Calculated properties

Within HSE06, LiGeSeS (P$\bar{1}$) is found to have a total magnetic moment per formula unit of 0.00 μB.
Within r2SCAN, Mn4Al3B2 (Cmmm) is found to have a total magnetic moment per formula unit of 0.00 μB.
magnesium selenate (MgSeO$_4$) (Cmcm) was studied in HSE06, where its total magnetic moment per formula unit equals 0.00 μB.
CsCoF$_4$ (P$\bar{6}$2m) was studied in r2SCAN+U, where its total magnetic moment per formula unit equals 0.00 μB.
MoSi$_{12}$As$_6$ (R$\bar{3}$) was studied in r2SCAN, where its total magnetic moment per formula unit equals 0.00 μB.
MgZn$_3$TeS$_3$ (Cm) was studied in r2SCAN+rVV10, where its total magnetic moment per formula unit equals 0.00 μB.
MgY$_2$Ni$_9$ (R3m) was studied in optB88-vdW, where its total magnetic moment per formula unit equals 1.38 μB.
Within r2SCAN, NaCu$_3$CrS$_4$ (P$\bar{4}$3m) is found to have a total magnetic moment per formula unit of 0.00 μB.
Within r2SCAN, Pr$_3$Mg$_4$Tl$_4$ (Immm) (remark: 4f moments left out) is found to have a total magnetic moment per formula unit of 0.00 μB.
Within r2SCAN+rVV10, Ba2AgO2Cl (P-6m2) is found to have a total magnetic moment per formula unit of 0.00 μB.
Within PBE, V$_3$CrO$_8$ (Immm) (remark: another spin order may be lower) is found to have a total magnetic moment per formula unit of 5.00 μB.
Within r2SCAN, In$_5$Ga$_2$ (Ibam) is found to have a total magnetic moment per formula unit of 0.00 μB.
MnFe2MgN (P4/mmm) was studied in r2SCAN (remark: doubtful: it relaxed to a cell whose proportions differ from the given one's by over 8%; another spin order may be lower), where its total magnetic moment per formula unit equals 8.17 μB.
Within PBE0, CaZnF4 (I41/a) is found to have a total magnetic moment per formula unit of 0.00 μB.
CuGaTi$_2$O$_6$ (P4/mmm) was studied in LDA, where its total magnetic moment per formula unit equals 0.00 μB.
L12 ScRh$_3$ was studied in PBE, where its total magnetic moment per formula unit equals 0.00 μB.
UWO$_6$ (P1) was studied in r2SCAN+U, where its total magnetic moment per formula unit equals 0.00 μB.
Th$_6$Mn$_{23}$ (Fm$\bar{3}$m) was studied in r2SCAN, where its total magnetic moment per formula unit equals 29.62 μB.
Within PBEsol+SOC, Nd2O2S (P-3m1) (remark: other calculations of this phase find no net moment) is found to have a total magnetic moment per formula unit of 5.90 μB.
fluorite-type PtAl2 (Fm-3m) was studied in r2SCAN, where its total magnetic moment per formula unit equals 0.00 μB.
MnCo$_7$ (Fm$\bar{3}$m) was studied in WC, where its total magnetic moment per formula unit equals 11.76 μB.
Within r2SCAN, DyCuAl (P$\bar{6}$2m) (remark: 4f moments left out) is found to have a total magnetic moment per formula unit of 0.00 μB.
Within r2SCAN+rVV10, MnCr$_4$Te$_8$ (R$\bar{3}$m) is found to have a total magnetic moment per formula unit of 15.72 μB.
Mg2Ni4Ga3 (Cmce) was studied in r2SCAN, where its total magnetic moment per formula unit equals 0.00 μB.
MnCo$_2$Sn (P4/mmm) was studied in r2SCAN+SOC, where its total magnetic moment per formula unit equals 5.12 μB.
ZrV$_2$O$_5$ (Cc) was studied in r2SCAN+U (remark: the magnetic order is undecided), where its total magnetic moment per formula unit equals 1.6 μB.
L10 iron palladium (P4/mmm) was studied in r2SCAN, where its total magnetic moment per formula unit equals 3.49 μB.
Within r2SCAN, Cs$_2$NaAu$_6$Bi (Fm$\bar{3}$m) is found to have a total magnetic moment per formula unit of 0.00 μB.
Within r2SCAN, Pr$_2$ErSi$_2$ (P4/mbm) (remark: 4f moments left out; the magnetic order is undecided) is found to have a total magnetic moment per formula unit of 0.32 μB.
LiSi3B6 (Cmce) was studied in r2SCAN, where its total magnetic moment per formula unit equals 0.00 μB.
Within r2SCAN+SOC, CrOF$_2$ (P4/mmm) (remark: not the ground state) is found to have a total magnetic moment per formula unit of 2.00 μB.
Within rev-vdW-DF2, MoTaO$_4$ (P2/m) (remark: another spin order may be lower) is found to have a total magnetic moment per formula unit of 2.98 μB.